Calculated properties

We ran r2SCAN+rVV10 with HSE06 band edges on trigonal Co₂AlSi₂(0001) on tetragonal CaO₂(001) (remark: this method failed a lab check: a barrier's change between two metals on one substrate) and found that its n-type Schottky barrier height is 1.49 eV and its p-type Schottky barrier height is 3.62 eV. When RhCrAlO₆ (No. 102) is calculated with r2SCAN, the elastic constant C11 is 302 GPa, the elastic constant C12 is 224 GPa, the elastic constant C13 is 158 GPa, the elastic constant C33 is 486 GPa, the elastic constant C44 is 129 GPa and the elastic constant C66 is 224 GPa. When the (102) facet of In₈IrLi₂ (No. 123) is calculated with r2SCAN, the WF is 3.79 eV. When K3MoO3(PO4) (C2/m) is calculated with r2SCAN, the elastic constant C46 is 6.8 GPa. We ran r2SCAN on AlZr₄C₂P (No. 187) and found that its Zr 4d partial density of states at the Fermi level per eV per Zr atom is 0.61, its Al 3p partial density of states at the Fermi level per eV per Al atom is 0.21, its C 2p partial density of states at the Fermi level per eV per C atom is 0.070 and its P 3p partial density of states at the Fermi level per eV per P atom is 0.21. When Bi₁₁Ba₁₃O₃₆ (No. 2) is calculated with r2SCAN, the average QTAIM atomic volume of Ba is 23.9 Å³, the average QTAIM atomic volume of Bi is 14.3 Å³ and the average QTAIM atomic volume of O is 14.9 Å³. We ran r2SCAN on Ir₂La₄F (No. 227) and found that its D(E_F) is 0.64 per eV per atom. We ran PBEsol on CaGa2SiP3N (Cm) (remark: doubtful: the cell and its end members may not have kept one structure) and found that its E_mix (ref. CaGa₂SiN₄ and CaGa₂SiP₄, both I4̄2m) is 14.91 meV atom⁻¹. When 2H-VTe₂ is calculated with r2SCAN+rVV10, the bulk modulus B is 37 GPa. We ran r2SCAN+rVV10 on Fm-3m NaBr(100) on P-4m2 AlInP2(001) [zincblende (100)], fit 3 and found that its work of separation per unit area is 0.514 J m-2, its shortest nearest-neighbour distance across the interface is 3.00 Å and its potential step due to the interface dipole is -0.572 eV. We ran r2SCAN on Pd8As (I4/mmm) and found that its volume per atom is 14.9 Å³/atom. When Ba4Sn2O (P21/m) is calculated with r2SCAN, the ħω_p is 0.54 eV, the rms Fermi velocity ⟨v_F²⟩^(1/2) is 1.98 ×10⁵ m/s, the resistivity–mean free path product (ρλ) is 363 ×10⁻¹⁶ Ω m², the smallest principal plasma frequency is 0.42 eV, the max. plasma freq. is 0.65 eV and the product of resistivity and electron mean free path along the most favourable axis is 263 ×10⁻¹⁶ Ω m². When alpha-VAg₃O₄ is calculated with HSE06, the calculated minimum vertical gap between the valence and conduction bands is 2.63 eV, the ρ is 5.91 g/cm^3 and the ΔE vs. competing phases is -37 meV atom⁻¹. We ran r2SCAN on AlY₂S (No. 63) and found that its bulk modulus B is 74 GPa. We ran r2SCAN+U on NiZnF₅ (No. 15) and found that its AFM–PM transition temperature T_N is 43 K, its magnetic transition temperature (MFA) is 105 K, its Curie-Weiss temperature θ_CW is -90 K, its spin-wave bandwidth is 56 meV, its largest spin-wave velocity is 28 km/s and its minimum magnon velocity v_min is 8.3 km/s. We ran r2SCAN on non-crystalline In–Ge–As–Se (20 at.% In, 25 at.% Ge, 6 at.% As and 49 at.% Se) (remark: a learned potential made the glass) and found that its ε_s is 20.7. When Ru₅V₄Mg (No. 123) is calculated with r2SCAN, the bulk modulus B is 212 GPa. When AlGaAu₂Sr (No. 129) is calculated with r2SCAN, the volume per atom is 21.3 Å³/atom. When TiTaSi (No. 125) (2/2 superlattice) is calculated with HSE06, the volume per atom is 15.6 Å³/atom. We ran r2SCAN+rVV10 on Pd5Pt3As16 (P-1) (no spin) and found that its formation enthalpy is -0.45 eV per atom. We ran LDA on Xe (P63/mmc) (at 4.5 GPa) and found that its volume per atom is 37.7 Å³/atom. We ran r2SCAN on the (110) surface of Ru3Al2Ge (Cmmm) and found that its WF is 4.74 eV. When La3NiIr2Zn3 (P-62m) is calculated with r2SCAN, the bulk modulus B is 84 GPa. We ran HSE06 on a random solid solution of Ni₀.₆₂₅Mg₀.₃₇₅MoO₄ (No. 13) and found that its calculated electronic band gap is 3.42 eV. When TiNb2Si2C5 (P3m1) is calculated with PET-MAD-S 1.6 (machine-learned potential), the formation enthalpy is -0.16 eV per atom. When electrons in CdZnO2 (P-4m2) is calculated with r2SCAN + spin-orbit coupling (remark: The undoped crystal's own electrons and holes change the coefficient by 10 μV/K or more up to 10¹⁸ per cm³ at 600 K and up to 10¹⁹ at 900 K, and the second set's often at heavier doping and lower temperature too. Those values hang on the gap, and on giving electrons and holes the same relaxation time. r2SCAN usually makes a gap too narrow. HSE06 gives these bands a gap of 1.44 eV), the largest ratio of power factor to scattering time at room temperature is 1.1 ×10¹⁰ W/(m K² s), the largest ratio of power factor to scattering time at 600 K is 3.3 ×10¹⁰ W/(m K² s) and the largest ratio of power factor to scattering time at 900 K is 6.4 ×10¹⁰ W/(m K² s). When RbGeTaS₅ (No. 2) is calculated with HSE06, the calculated electronic band gap is 1.65 eV. In experiments on it, the band gap is 1.92 eV (triclinic). We ran r2SCAN + spin-orbit coupling on Sn₂Pt₉Ni (No. 123) and found that its orbital moment μ_L of Ni for spins parallel to the a axis is 0.049 Bohr magnetons. We ran r2SCAN on InRa₂O₃Br (No. 129) and found that its m_e* (DOS) is 0.32 m_0, its N_c at room temperature is 4.6e+18 cm^-3, its energy separation between the two lowest conduction bands is 0.26 eV, its effective mass of a hole (m*_h) is 1.1 m_0, its hole DOS effective mass is 2.4 m_0 and its effective density of states for holes at room temperature is 9.4e+19 cm^-3. When C₁₅H₁₉NO₅ (No. 2) is calculated with r2SCAN+rVV10, the EFG tensor eigenvalue V_zz for N is -2.64 ×10²¹ V/m², the asymmetry parameter of the electric field gradient at N is 0.10, the magnitude of C_Q(N) is 1.30 MHz and the highest ν_NQR(N) is 1.01 MHz. We ran r2SCAN+rVV10 on the (001) facet of SnI₂ (No. 12) (I-terminated, with Sn beneath, from the bulk band edges) and found that its surface electron affinity (EA) is 3.81 eV. When the (10-13) surface of Mg2Cu3Ge (P63/mmc) is calculated with r2SCAN, the γ_surf is 1.25 J m-2.